DFT results

[DFT (r2SCAN)] K2 Ni2 Se4 U1 (P-1): density of states at the Fermi level = 0.26 per eV per atom
[DFT (r2SCAN)] Al3 N2 Y9 (P-3m1): density of states at the Fermi level = 0.71 per eV per atom